Zr3Ti2Sb3 (P63/mcm), W substituting for Ti, 1 in 8; DFT-PBEsol; DOS within ~0.4 eV of E<sub>F</sub>: 0.903 states/eV per atom
rocksalt InP (#225), substitutional Sc impurity at the In site (Sc<sub>In</sub>), 1 in 16; DFT-PBEsol; DOS within ~0.4 eV of E<sub>F</sub>: 0.482 states/eV per atom